{"formula": "C₂Co₆GaMg", "sg": "Fm3̄m, no. 225", "xc": "DFT (PBEsol)", "volume of the conventional unit cell (Z = 4) [Å³]": 406.9}
{"formula": "C₃Hf₆N₂O", "sg": "C2/m, no. 12", "xc": "r2SCAN meta-GGA", "unit cell volume (24 atoms) [Å³]": 290.2, "volume per atom [Å³]": 12.09}
{"formula": "Pd2Au2Ag3", "sg": "C2/m", "xc": "EAM (force field)", "unit cell volume [Å³]": 226.1, "number of formula units Z": 2, "volume per atom [Å³]": 16.15}
{"formula": "In₂YZr", "sg": "Fm3̄m, no. 225", "xc": "r2SCAN meta-GGA", "unit cell volume (Z = 4) [Å³]": 387.4}
{"formula": "Al3P2Sb", "sg": "I-4m2", "xc": "DFT (PBEsol)", "cell volume [Å³]": 277.4, "number of atoms in the cell": 12}
{"formula": "MgMn₅Se₆", "sg": "P6̄2m, no. 189", "xc": "DFT (PBEsol)", "unit cell volume [Å³]": 274.8, "number of formula units Z": 1}
{"formula": "MoNi4", "sg": "I4/m", "xc": "HSE06 hybrid DFT", "cell volume (Z = 2) [Å³]": 112.4}
{"formula": "Ga₂LaMgNi₂", "sg": "P3̄m1, no. 164", "xc": "AM05", "volume of the conventional unit cell (6 atoms) [Å³]": 105.4}
{"formula": "FrS₂Yb", "sg": "R3̄m, no. 166", "xc": "r2SCAN+rVV10", "volume of the unit cell (hexagonal axes, 12 atoms) [Å³]": 344.9}
{"formula": "Mg₃O₄Zn", "sg": "R3̄m, no. 166", "xc": "DFT-LDA", "unit cell volume (hexagonal axes, 24 atoms) [Å³]": 220.8}
{"formula": "Ba₄Sb₂Te", "sg": "Cc, no. 9", "xc": "r2SCAN+rVV10", "volume of the unit cell (Z = 4) [Å³]": 1139}
{"formula": "In3Ta2O6", "sg": "C2/m", "xc": "r2SCAN+rVV10", "volume of the unit cell [Å³]": 352.0, "number of atoms in the cell": 22}
{"formula": "CdLa₂Rh₂", "sg": "P4/mbm, no. 127", "xc": "RPBE", "conventional cell volume (10 atoms) [Å³]": 242.7}
{"formula": "PtSi₂", "sg": "C2/m, no. 12", "xc": "r2SCAN meta-GGA", "cell volume V (Z = 4) [Å³]": 188.1, "volume per atom [Å³]": 15.68}
{"formula": "Pd₂Sn₂Sr", "sg": "P2₁/m, no. 11", "xc": "r2SCAN meta-GGA", "cell volume V [Å³]": 233.0, "number of atoms in the cell": 10}
{"formula": "NaSSe₂Tl", "sg": "Cm, no. 8", "xc": "r2SCAN meta-GGA", "conventional cell volume [Å³]": 284.5, "number of atoms in the cell": 10}